Simulation summary

In4SnS7 in Pc
functional: r²SCAN+rVV10 shifted to the HSE06 gap
calculated onset above band gap: 0.29 eV
onset of direct absorption at 10 per μm: 3.45 eV
direct absorption at 589 nm: 0.00 per μm
efficiency of an ideal solar cell 0.5 μm thick by direct absorption: 6.2 %

monoclinic Sr3CuRhO6 in C2/c
functional: r2SCAN
electron density of states mass: 5.4 m_e
effective density of conduction states at 300 K: 3.1e+20 per cm³
distance to the next conduction band of its spin: 0.00 eV
distance to the conduction bottom of the other spin: 0.74 eV
hole mass: 5.1 m_e
hole density of states mass: 3.6 m_e

tetragonal LaIrCuSi2 in I-4m2
functional: r2SCAN
interband ε2 (3 eV): 10
interband ε2 (5 eV): 8.3

Sr3Ta2MoO9 in P-3m1
functional: r²SCAN+U
elastic constant (C11): 290 GPa
elastic constant (C12): 113 GPa
elastic constant (C13): 141 GPa
elastic constant (C33): 270 GPa
elastic constant (C44): 118 GPa
elastic constant (C14): -37.6 GPa

Im-3m Mo(110) on P-4m2 Si3Ge(112) [diamond structure (110)]
functional: r²SCAN+rVV10
remark: this method failed a lab check: work of separation
work of separation: 3.86 J/m²

CsNa2Ba2H7 in I4/mmm
functional: HSEsol
formation energy: -0.4 eV/atom

RbTmO2 (0001) (R-3m) on top of BAs (111)B (F-43m)
functional: r²SCAN+rVV10
work of separation: 0.539 J/m²
shortest distance across: 3.56 Å
interface dipole: -4.84 eV

cubic Ba2YRhO6 in Fm-3m
functional: r2SCAN
Curie temperature: 257 K
mean field temperature: 328 K
Curie Weiss temperature: 328 K
magnon bandwidth: 119 meV

α-SnSe, selenium vacancy
functional: r²SCAN+rVV10 with HSE06 band edges
remark: further charges may be stable
zero phonon line (electron capture at charge +1): 0.73 eV
relaxation energy (electron capture at charge +1): 0.58 eV
mean phonon energy (electron capture at charge +1): 5 meV
lower bound on the Huang Rhys factor (electron capture at charge +1): 121.9
classical barrier to nonradiative capture (electron capture at charge +1): 0.01 eV

trigonal HgSbAs in P3m1
functional: optB86b-vdW
formation energy: 0.1 eV/atom

amorphous Ge–Nb–Ti–O (22 at.% Ge, 8.3 at.% Nb, 1.6 at.% Ti and 68.1 at.% O)
functional: r²SCAN+rVV10
remark: a learned potential made the glass
density: 3.891 g/cm³
Young's modulus: 54.983 GPa
mean coordination of the cations: 4.505
mean bond length: 1.818 Å
formation energy: -2.110 eV/atom

triclinic Mg4ZnIn5 in P-1
functional: r2SCAN
elastic constant (C24): 2.2 GPa
elastic constant (C25): -2.1 GPa
elastic constant (C26): -1.6 GPa
elastic constant (C34): -1.5 GPa
elastic constant (C35): 4.1 GPa
elastic constant (C36): 2.2 GPa

monoclinic PbFe(TeO3)2 in C2/c
functional: r²SCAN+U+rVV10
mean Bader charge (Pb): 1.51 e
mean Bader charge (Fe): 1.44 e
mean Bader charge (Te): 2.29 e
mean Bader charge (O): -1.26 e

tetragonal Cu2MnAlTe4 in I-42m, T/K = 300
functional: r²SCAN+rVV10
remark: metallic, and in good metals electrons carry most of the heat; the lattice part leaves out scattering by electrons, so may be too high
lattice thermal conductivity within one 100 nm grain (a): 3.5 W/(m K)
lattice thermal conductivity within one 100 nm grain (b): 3.5 W/(m K)
lattice thermal conductivity within one 100 nm grain (c): 3.3 W/(m K)

cubic Ba2SrWO6 in Fm-3m
functional: r²SCAN shifted to the HSE06 gap
onset of direct absorption at 10 per μm: 4.91 eV
direct absorption at 589 nm: 0.00 per μm
efficiency of an ideal solar cell 0.5 μm thick by direct absorption: 0.0 %

orthorhombic LaFe2B6 in Immm
functional: r2SCAN
log moment slope with log volume: 2.99
hydrostatic bulk modulus: 192 GPa

orthorhombic Y2SiO4Te in Pbcm, hydrogen interstitial
functional: r²SCAN, against HSE06's band edges
defect's donor level, below the conduction-band bottom: 1.63 eV
defect's acceptor level, above the valence-band top: 1.14 eV
defect's deepest level, from the nearer band edge: 1.14 eV
formation energy of interstitial H⁺ at the valence-band top: 0.95 eV

hexagonal NbCu2 in P6/mmm, molybdenum dopant on a niobium site, on 1 of 12 sublattice sites
functional: LDA
density of states within about 0.4 eV of the Fermi level: 0.394 states/eV per atom

Al7O2F17 in Cc
functional: r2SCAN
density: 3.31 g/cm³
energy above competing phases: 36 meV/atom
cohesive energy: 5.52 eV/atom

tetragonal Fe5Ir4 in I4/mmm, +2.4% shear, axes [110] and [001]
functional: r2SCAN
remark: not the ground state
calculated band gap: 0.0 eV

monoclinic KPI4 in C2
functional: r²SCAN+rVV10
electron mass within layers: 2.2 m_e
electron density of states mass: 2.2 m_e
effective density of conduction states at 300 K: 8.2e+19 per cm³
distance to the next conduction band: 0.07 eV
hole mass: 1.0 m_e
hole mass within layers: 1.2 m_e

rhombohedral MnReF6 in R-3
functional: HSE06
calculated band gap: 4.1 eV

monoclinic TbMoO4Cl in C2/m
functional: r2SCAN
volume: 17 Å³/atom

monoclinic CrPSe3S in C2/m
functional: r²SCAN+rVV10
elastic constant (C46): 0.5 GPa

Rb3CuO2 in P21/c
functional: r²SCAN shifted to the HSE06 gap
refractive index at long wavelengths: 1.77
electronic permittivity: 3.13
refractive index at 589 nm: 1.82
birefringence at long wavelengths: 0.020
birefringence at 589 nm: 0.024
Abbe number: 19

Cu4SiP8 in I41/a, P vacancy, site 16f at 0.15 0.48 0.1
functional: r²SCAN with HSE06 band edges
remark: further charges may be stable
emission width at 300 K (hole capture at charge -2): 0.25 eV

Mg2Cd3TeS4 in I-4m2
functional: r²SCAN+rVV10
nearest neighbours (Mg–S): 2.46 Å
nearest neighbours (Cd–S): 2.55 Å
nearest neighbours (Cd–Te): 2.77 Å

monoclinic MnNi6Cu5 in P2/m
functional: r2SCAN
states at the Fermi level per eV per atom of its element (Mn 3d): 0.29
states at the Fermi level per eV per atom of its element (Ni 3d): 1.04
states at the Fermi level per eV per atom of its element (Cu 3d): 0.25

orthorhombic LiMgFeO3 in Imm2, uniaxially strained by +1.5% along [001]
functional: PBEsol
remark: doubtful: it relaxed to a cell whose proportions differ from the given one's by over 8%
magnetic moment: 0.0 μB/atom

Al2Te5 in Cmc21
functional: r²SCAN+rVV10
electron mass within layers: 0.33 m_e
electron density of states mass: 1.2 m_e
effective density of conduction states at 300 K: 3.2e+19 per cm³
distance to the next conduction band: 0.07 eV
hole mass: 0.63 m_e
hole mass within layers: 0.55 m_e

orthorhombic K2NaCdCl5 in Cmc21
functional: r²SCAN+rVV10
energy above hull: 44 meV/atom
cohesive energy: 3.16 eV/atom
density: 2.72 g/cm³

tetragonal BaCaO2 in P4/mmm
functional: r2SCAN
shear modulus (Hill average): 48.93 GPa
Young's modulus (Hill average): 124.0 GPa
elastic constant C11: 150.8 GPa
elastic constant C12: 60.77 GPa
elastic constant C13: 52.68 GPa